First-principles data

Formula	Space group	System	Functional	Result
triclinic C24H32N2O4	P-1, No. 2	-	r2SCAN+rVV10	formation energy relative to the convex hull 160 meV atom⁻¹; crystal binding energy relative to isolated atoms 4.72 eV per atom; density 1.33 g cm⁻³
chalcopyrite ZnGeP2	I-42d, No. 122	-	r²SCAN	mean force-constant self-term for Zn 119 N/m; mean force-constant self-term for Ge 217 N/m; mean force-constant self-term for P 197 N/m
orthorhombic W12O32N	Amm2, No. 38	wavelength: 555, thickness: 200	r²SCAN	color coordinate a* 12; yellowness (b*) -12; C* value in CIELAB colour space 17; α_sol (flat surface) 63 %; visible light transmission (VLT) at 200 nm film thickness 25 %; hyperbolic window width ΔE 0.26 eV
Li3VO4	Pmn21	at 600 K	r²SCAN	cutoff frequency for 50% of the phonon heat transport in 100 nm grains 107 cm-1; cutoff frequency for 90% of the phonon heat transport in 100 nm grains 258 cm-1